Calculated properties

* MgGa2SiAs4 (I-42m, No. 121): DFT (r2SCAN) mean Bader basin volume V_Bader of Mg 7.0 Å^3, mean Bader basin volume V_Bader of Ga 17.0 Å^3, mean Bader basin volume V_Bader of Si 13.3 Å^3, mean Bader basin volume V_Bader of As 32.7 Å^3
* cubic hafnium nitride (100) deposited on orthorhombic Ag2BaSnSe4(001): r2SCAN+rVV10 shortest distance across the interface 2.72 Å, interface dipole -1.81 eV